Computed values

Formula; Symmetry; expt.; Theory; Remark; Result
Ca2RhF8; #12; -; DFT-r2SCAN; -; "ΔE_hull 0.0 meV/atom; cohesive energy per atom 4.62 eV atom⁻¹; calculated density 3.77 g/cm³"
AcAuSbH; #156; -; DFT-r2SCAN; -; "ΔE_hull 0.0 meV/atom; cohesive energy per atom 3.82 eV atom⁻¹; calculated density 10.08 g/cm³; SOC-corrected formation energy -0.869 eV atom⁻¹"
Ca2SmTaO6; #7; -; DFT-r2SCAN; 4f levels left out; "ΔE_hull 0.0 meV/atom; calculated density 6.36 g/cm³; SOC-corrected formation energy -3.433 eV atom⁻¹"
SrCd2CoF8; #10; -; r²SCAN+U; -; "ΔE_hull 50 meV/atom; calculated density 5.53 g/cm³"
ordered NbRuSb0.5As0.5; #6; -; DFT-r2SCAN; -; "ΔE_hull 18 meV/atom; cohesive energy per atom 5.69 eV atom⁻¹; calculated density 8.76 g/cm³; SOC-corrected formation energy -0.546 eV atom⁻¹"
Tl2CrSnBr6; #2; -; r²SCAN+U+rVV10; -; "ΔE_hull 49 meV/atom; calculated density 5.53 g/cm³; SOC-corrected formation energy -0.842 eV atom⁻¹"
BaSrLaBiO6; #16; -; DFT-r2SCAN; -; "ΔE_hull 25 meV/atom; cohesive energy per atom 5.28 eV atom⁻¹; calculated density 6.68 g/cm³; SOC-corrected formation energy -2.526 eV atom⁻¹"
C13H9N3O6S4; P-1; -; r²SCAN+rVV10; -; "ΔE_hull 541 meV/atom; cohesive energy per atom 4.71 eV atom⁻¹; calculated density 1.79 g/cm³"
La3TiSe6; #36; -; r²SCAN+rVV10; -; "ΔE_hull 106 meV/atom; cohesive energy per atom 5.39 eV atom⁻¹; calculated density 5.28 g/cm³"
Au2SeCl2; #2; -; r²SCAN+rVV10; -; "ΔE_hull 0.0 meV/atom; cohesive energy per atom 2.92 eV atom⁻¹; calculated density 7.79 g/cm³; SOC-corrected formation energy -0.326 eV atom⁻¹"
ordered Ba0.5Ca0.5PbCl4; #47; -; r²SCAN+rVV10; -; "ΔE_hull 41 meV/atom; cohesive energy per atom 3.91 eV atom⁻¹; calculated density 4.29 g/cm³; SOC-corrected formation energy -2.095 eV atom⁻¹"
C11H17CdCl2N3; #2; -; r²SCAN+rVV10; -; "ΔE_hull 161 meV/atom; cohesive energy per atom 4.40 eV atom⁻¹; calculated density 1.84 g/cm³"
CsSrVBr6; #149; -; r²SCAN+U+rVV10; -; "ΔE_hull 91 meV/atom; calculated density 3.48 g/cm³"
SmZnAsO; #129; -; DFT-r2SCAN; 4f levels left out; "ΔE_hull 0.0 meV/atom; calculated density 7.11 g/cm³"
ordered Cd0.5Zn0.5SiAs2; #82; -; DFT-r2SCAN; -; "ΔE_hull 12 meV/atom; cohesive energy per atom 3.15 eV atom⁻¹; calculated density 4.88 g/cm³"
Na2SrBr2Cl2; #12; -; r²SCAN+rVV10; -; "ΔE_hull 92 meV/atom; cohesive energy per atom 3.60 eV atom⁻¹; calculated density 3.01 g/cm³"
AuSbI4; #15; -; r²SCAN+rVV10; -; "ΔE_hull 81 meV/atom; cohesive energy per atom 2.25 eV atom⁻¹; calculated density 5.03 g/cm³; SOC-corrected formation energy -0.150 eV atom⁻¹"
PdIBr; #14; -; r²SCAN+rVV10; -; "ΔE_hull 0.0 meV/atom; cohesive energy per atom 2.80 eV atom⁻¹; calculated density 6.02 g/cm³; SOC-corrected formation energy -0.333 eV atom⁻¹"
Sr3Ga2N4; Pnna; density = 5.204 g/cm³ (orthorhombic, X-ray density); DFT-r2SCAN; -; "ΔE_hull 0.0 meV/atom; cohesive energy per atom 4.15 eV atom⁻¹; calculated density 5.24 g/cm³"
BaMoSbO6; #149; -; r²SCAN+U; -; "ΔE_hull 70 meV/atom; calculated density 5.32 g/cm³; SOC-corrected formation energy -2.243 eV atom⁻¹"
SrBiBS4; #12; -; r²SCAN+rVV10; -; "ΔE_hull 19 meV/atom; cohesive energy per atom 4.36 eV atom⁻¹; calculated density 4.49 g/cm³; SOC-corrected formation energy -1.025 eV atom⁻¹"
Rb3Mn2Cl2F5; #139; -; r²SCAN+U; -; "ΔE_hull 16 meV/atom; calculated density 3.82 g/cm³"
HgPuV2O8; C2/m; -; DFT-r2SCAN; -; "ΔE_hull 24 meV/atom; cohesive energy per atom 5.39 eV atom⁻¹; calculated density 5.53 g/cm³; SOC-corrected formation energy -2.423 eV atom⁻¹"
BaW2TeO9; #4; -; DFT-r2SCAN; -; "ΔE_hull 8 meV/atom; cohesive energy per atom 5.81 eV atom⁻¹; calculated density 7.02 g/cm³; SOC-corrected formation energy -2.268 eV atom⁻¹"
Zn2Mn3O8; #186; Zn2Mn3O8 (ordered spinel): density = 5.06 g/cm³ (X-ray density); r²SCAN+U; -; "ΔE_hull 14 meV/atom; calculated density 5.31 g/cm³"
KCaAlH6; #149; -; DFT-r2SCAN; -; "ΔE_hull 70 meV/atom; cohesive energy per atom 2.62 eV atom⁻¹; calculated density 1.35 g/cm³"
BaCe2MnS5; #140; -; DFT-r2SCAN; -; "ΔE_hull 0.0 meV/atom; cohesive energy per atom 5.27 eV atom⁻¹; calculated density 4.85 g/cm³"
Li3NiCr3S8; R-3m; -; DFT-r2SCAN; -; "ΔE_hull 48 meV/atom; cohesive energy per atom 3.98 eV atom⁻¹; calculated density 3.31 g/cm³"
CsHgInI4; #11; -; r²SCAN+rVV10; -; "ΔE_hull 57 meV/atom; cohesive energy per atom 2.28 eV atom⁻¹; calculated density 5.00 g/cm³; SOC-corrected formation energy -0.828 eV atom⁻¹"
Ca2NpO5; #15; -; r²SCAN+U; -; "ΔE_hull 12 meV/atom; calculated density 5.48 g/cm³"
BaCeUS6; P-31c; -; r²SCAN+rVV10; -; "ΔE_hull 139 meV/atom; cohesive energy per atom 5.20 eV atom⁻¹; calculated density 4.41 g/cm³; SOC-corrected formation energy -1.776 eV atom⁻¹"
C26H28O2S4; #2; -; r²SCAN+rVV10; -; "ΔE_hull 137 meV/atom; cohesive energy per atom 4.83 eV atom⁻¹; calculated density 1.49 g/cm³"